| crystal | space group | method | remark | result |
|---|---|---|---|---|
| RbSbV2O6 | I-42m | r²SCAN | - | volume of the unit cell (20 atoms) 228.0 Å³ |
| triclinic aluminum phosphate | P-1, triclinic | r2SCAN+rVV10 | - | volume of the conventional unit cell (12 atoms) 166.6 Å³; volume per atom 13.88 Å³ |
| orthorhombic GdReO4I2 | C2221, orthorhombic | r²SCAN | - | volume of the conventional unit cell (32 atoms) 782.4 Å³ |
| orthorhombic RhBi2 | Pnnm, orthorhombic | r2SCAN+rVV10 | - | conventional cell volume (6 atoms) 146.8 Å³ |
| L10 CoPt | P4/mmm, tetragonal | GGA-PBE | - | cell volume V (2 atoms) 26.98 Å³ |
| Sr3Mn4Hg2P6 | C2/m | r2SCAN+rVV10 | - | conventional cell volume (Z = 2) 653.7 Å³; volume per atom 21.79 Å³ |
| LaHf2Ga2 | I4/mmm | r²SCAN | - | cell volume (Z = 2) 233.3 Å³ |
| YCuAg | C2/m | GGA-PBEsol | - | unit cell volume (Z = 4) 228.3 Å³ |
| zinc-blende indium nitride | - | GFN1-xTB (tight binding) | - | cell volume 139.3 Å³; number of atoms in the cell 8; volume per atom 17.41 Å³ |
| PtAg3 | I4/mmm | GGA-PBEsol | - | conventional cell volume (8 atoms) 129.0 Å³; volume per atom 16.12 Å³ |
| In2NSb | P-4m2 | MACE-MPA-0 (machine-learned potential) | doubtful: it relaxed to a cell whose proportions differ from the given one's by over 8% | unit cell volume 96.65 Å³; number of atoms in the cell 4 |
| orthorhombic Be8ZrTa3 | Fmmm, orthorhombic | LAK | - | unit cell volume 581.7 Å³; number of atoms in the cell 48; volume per atom 12.12 Å³ |